{"formula": "Bi1 Se1 Te1", "sg": "C2/m", "xc": "r2SCAN shifted to the HSE06 gap + SOC", "calculated absorption onset relative to the band gap [eV]": 0.03, "direct absorption edge (α = 10 μm⁻¹) [eV]": 0.77, "α_dir(589 nm) [per μm]": 31, "ideal solar conversion efficiency of a 0.5 micron thick PV cell without phonon-assisted absorption [%]": 15.6}
{"formula": "Cu2HgO", "sg": "I41/amd", "xc": "r2SCAN shifted to the HSE06 gap", "calculated absorption onset relative to the band gap [eV]": 0.03, "direct absorption edge (α = 10 μm⁻¹) [eV]": 2.32, "α_dir(589 nm) [per μm]": 9.8, "ideal solar conversion efficiency of a 0.5 micron thick PV cell without phonon-assisted absorption [%]": 28.8}
{"formula": "Ag1 Mg5 O6", "sg": "C2/m", "xc": "r2SCAN shifted to the HSE06 gap", "calculated absorption onset relative to the band gap [eV]": 0.07, "direct absorption edge (α = 10 μm⁻¹) [eV]": 2.19, "α_dir(589 nm) [per μm]": 0.00, "ideal solar conversion efficiency of a 0.5 micron thick PV cell without phonon-assisted absorption [%]": 13.4}
{"formula": "Cl4 Cs2 Ir1 O2", "sg": "I4/mmm", "xc": "r2SCAN+rVV10 shifted to the HSE06 gap", "calculated absorption onset relative to the band gap [eV]": 0.06, "direct absorption edge (α = 10 μm⁻¹) [eV]": 3.76, "α_dir(589 nm) [per μm]": 0.00, "ideal solar conversion efficiency of a 0.5 micron thick PV cell without phonon-assisted absorption [%]": 6.1}
{"formula": "Br3 Cl1 Rb2 Sn1", "sg": "Immm", "xc": "r2SCAN+rVV10 shifted to the HSE06 gap", "calculated absorption onset relative to the band gap [eV]": 0.00, "α_dir(589 nm) [per μm]": 10, "ideal solar conversion efficiency of a 0.5 micron thick PV cell without phonon-assisted absorption [%]": 30.9}
{"formula": "Ca1 Cl8 Li2 Ru1", "sg": "P1̄", "xc": "r2SCAN+rVV10 shifted to the HSE06 gap", "calculated absorption onset relative to the band gap [eV]": 0.12, "direct absorption edge (α = 10 μm⁻¹) [eV]": 2.91, "α_dir(589 nm) [per μm]": 2.4, "ideal solar conversion efficiency of a 0.5 micron thick PV cell without phonon-assisted absorption [%]": 16.8}
{"formula": "TlCuZrSe3", "sg": "Cmcm", "xc": "r2SCAN shifted to the HSE06 gap", "calculated absorption onset relative to the band gap [eV]": 0.16, "direct absorption edge (α = 10 μm⁻¹) [eV]": 2.22, "α_dir(589 nm) [per μm]": 8.4, "ideal solar conversion efficiency of a 0.5 micron thick PV cell without phonon-assisted absorption [%]": 27.7}
{"formula": "Cr3 Ni1 O24 S6", "sg": "R3", "xc": "r2SCAN+U shifted to the HSE06 gap", "calculated absorption onset relative to the band gap [eV]": 0.04, "direct absorption edge (α = 10 μm⁻¹) [eV]": 1.07, "α_dir(589 nm) [per μm]": 4.8, "ideal solar conversion efficiency of a 0.5 micron thick PV cell without phonon-assisted absorption [%]": 28.4}
{"formula": "Ca2NbMoO6", "sg": "C2/m", "xc": "r2SCAN+U shifted to the HSE06 gap", "calculated absorption onset relative to the band gap [eV]": 0.59, "direct absorption edge (α = 10 μm⁻¹) [eV]": 2.61, "α_dir(589 nm) [per μm]": 0.00, "ideal solar conversion efficiency of a 0.5 micron thick PV cell without phonon-assisted absorption [%]": 10.4}
{"formula": "Li4Ra3P4", "sg": "Immm", "xc": "r2SCAN shifted to the HSE06 gap", "calculated absorption onset relative to the band gap [eV]": 0.79, "direct absorption edge (α = 10 μm⁻¹) [eV]": 2.84, "α_dir(589 nm) [per μm]": 4.7, "ideal solar conversion efficiency of a 0.5 micron thick PV cell without phonon-assisted absorption [%]": 16.8}
{"formula": "KCa2AcSe4", "sg": "P2/m", "xc": "r2SCAN+rVV10 shifted to the HSE06 gap", "calculated absorption onset relative to the band gap [eV]": 0.99, "direct absorption edge (α = 10 μm⁻¹) [eV]": 3.54, "α_dir(589 nm) [per μm]": 0.00, "ideal solar conversion efficiency of a 0.5 micron thick PV cell without phonon-assisted absorption [%]": 3.1}
{"formula": "Ag1 Al1 Cs1 F6", "sg": "Pnma", "xc": "r2SCAN shifted to the HSE06 gap", "calculated absorption onset relative to the band gap [eV]": 0.09, "direct absorption edge (α = 10 μm⁻¹) [eV]": 3.12, "α_dir(589 nm) [per μm]": 0.00, "ideal solar conversion efficiency of a 0.5 micron thick PV cell without phonon-assisted absorption [%]": 4.6}
{"formula": "Bi1 Cs3 O6 Sb2", "sg": "P3̄m1", "xc": "r2SCAN shifted to the HSE06 gap", "calculated absorption onset relative to the band gap [eV]": 0.03, "direct absorption edge (α = 10 μm⁻¹) [eV]": 3.40, "α_dir(589 nm) [per μm]": 0.00, "ideal solar conversion efficiency of a 0.5 micron thick PV cell without phonon-assisted absorption [%]": 15.3}
{"formula": "Sr3Ce2ZrP6", "sg": "C2/m", "xc": "r2SCAN+rVV10 shifted to the HSE06 gap", "calculated absorption onset relative to the band gap [eV]": 0.54, "direct absorption edge (α = 10 μm⁻¹) [eV]": 1.38, "α_dir(589 nm) [per μm]": 57, "ideal solar conversion efficiency of a 0.5 micron thick PV cell without phonon-assisted absorption [%]": 15.2}
{"formula": "Ca2 Cu1 O3 Sc1 Se1", "sg": "P4/nmm", "xc": "r2SCAN shifted to the HSE06 gap", "calculated absorption onset relative to the band gap [eV]": 0.05, "direct absorption edge (α = 10 μm⁻¹) [eV]": 3.88, "α_dir(589 nm) [per μm]": 0.00, "ideal solar conversion efficiency of a 0.5 micron thick PV cell without phonon-assisted absorption [%]": 9.1}
{"formula": "KInP", "sg": "C2/m", "xc": "r2SCAN+rVV10 shifted to the HSE06 gap", "calculated absorption onset relative to the band gap [eV]": 0.39, "direct absorption edge (α = 10 μm⁻¹) [eV]": 2.29, "α_dir(589 nm) [per μm]": 5.1, "ideal solar conversion efficiency of a 0.5 micron thick PV cell without phonon-assisted absorption [%]": 20.9}